Calculated properties

## Al2Li14Si3 (R3m, No. 160)
DFT (PBE) results
cell volume V (hexagonal axes, Z = 3): 869.2 Å³

## SbTi2 (I4/mmm, No. 139)
DFT (PBE) results
cell volume V (Z = 4): 228.0 Å³

## Pb2CdBr6 (P-31m)
rev-vdW-DF2 results
cell volume V (Z = 1): 302.7 Å³

## CrFeO3 (C2/m, No. 12)
r²SCAN+U results
cell volume V: 216.0 Å³
number of atoms in the cell: 20

## Hf2N3V (I4/mmm, No. 139)
PET-OMat-S (machine-learned potential) results
cell volume V (Z = 2): 131.6 Å³
volume per atom: 10.97 Å³

## orthorhombic MnO3Y (Pnma, No. 62)
DFT (PBEsol) results
cell volume V: 219.4 Å³
number of formula units Z: 4
volume per atom: 10.97 Å³

## CsN30Y30 (C2/m, No. 12)
r²SCAN+rVV10 results
cell volume V (122 atoms): 1845 Å³
volume per atom: 15.12 Å³

## Se4SnTi (P2221, No. 17)
SOGGA results
cell volume V: 326.8 Å³
number of atoms in the cell: 12

## Al3Ca3O14SbSi2 (P321, No. 150)
DFT (r2SCAN) results
cell volume V (Z = 1): 273.9 Å³

## HgKNaTe2 (P-4m2, No. 115)
AM05 results
remark: doubtful: it relaxed to a cell whose proportions differ from the given one's by over 8%
cell volume V: 179.7 Å³
number of formula units Z: 1

## As4GeK4Si (I222, No. 23)
r²SCAN50 results
cell volume V (20 atoms): 593.4 Å³

## CdLiNaO2 (P3m1, No. 156)
DFT (PBEsol) results
cell volume V: 61.78 Å³
number of formula units Z: 1

## CrB-type GaSc
DFT (PBEsol) results
cell volume V (Z = 4): 155.0 Å³

## HoVO4 (I41/amd)
DFT (r2SCAN) results
cell volume V: 313.9 Å³
number of atoms in the cell: 24

## BiIO4 (Pca21, No. 29)
BEEF-vdW results
cell volume V (Z = 4): 384.2 Å³
volume per atom: 16.01 Å³

## SmScSe3 (Cmcm)
DFT (r2SCAN) results
cell volume V: 484.4 Å³
number of atoms in the cell: 20

## Ba2CaCu2O6Zn (P4/mmm, No. 123)
DFT (r2SCAN) results
cell volume V: 185.6 Å³
number of atoms in the cell: 12

## Mg5O8Zn3 (P4/mmm, No. 123)
DFT (r2SCAN) results
cell volume V (16 atoms): 151.4 Å³

## BaF5NW (Cm, No. 8)
hybrid DFT (HSE06) results
cell volume V: 251.2 Å³
number of formula units Z: 2

## Au7InO4 (C2/m, No. 12)
DFT (PBE) results
cell volume V: 462.2 Å³
number of formula units Z: 2

## AlLa2Pd6 (R-3m, No. 166)
DFT (r2SCAN) results
cell volume V (hexagonal axes): 514.9 Å³
number of atoms in the cell: 27

## α-Ge3N4
MACE-MPA-0 (machine-learned potential) results
cell volume V (Z = 4): 359.3 Å³

## AlGaPd2 (P4/mmm, No. 123)
DFT (PBEsol) results
cell volume V (4 atoms): 56.68 Å³
volume per atom: 14.17 Å³

## Ba3CoO5 (I4/mcm)
r²SCAN+rVV10 results
cell volume V: 607.0 Å³
number of atoms in the cell: 36